Computed values

MoTaNb₂ (Cmm2, orthorhombic) was studied in DFT-PBEsol, where its cell volume V (8 atoms) equals 135.6 Å³.